[rev-vdW-DF2] trifluorosulfonium tetrafluoroborate in Pnma: formation energy = -2.26 eV/atom; vs observed: (SF3)(BF4) (phase not stated): formation enthalpy -2.332 eV/atom (298 K)
[r2SCAN+rVV10] ordered CdSiSb0.5P1.5 in C2: formation energy = -0.16 eV/atom